Calculated properties

compound & symmetry & functional & electronic specific heat coefficient [mJ/(mol K²)] \\
\hline
Al5NiSc3 & #189 & PBEsol+DMFT & 7.659 \\